Calculated properties

compound; space group; method; Curie transition temperature [K]; mean-field estimate of the ordering temperature [K]; Curie–Weiss temperature [K]
SrY12Co6; Im-3; r2SCAN meta-GGA; 188; 349; 349